## alpha-Sn2Hg3K2S8, cell and ions relaxed in r2SCAN+rVV10
G0W0 and the Bethe-Salpeter equation, for the lowest exciton, which may be dark or indirect results
remark: estimated for the indirect exciton, with the direct one at 2.94 eV
computed optical gap: 2.23 eV
measured: band gap = 2.39 eV (α, orthorhombic)

## Nb2K3AsSe11 (Cc, no. 9), cell and ions relaxed in r2SCAN+rVV10
r2SCAN+rVV10 with independent particles and HSE06's gap, where absorption reaches 1 per μm results
remark: by direct transitions alone, 0.06 eV above the indirect gap
computed optical gap: 2.01 eV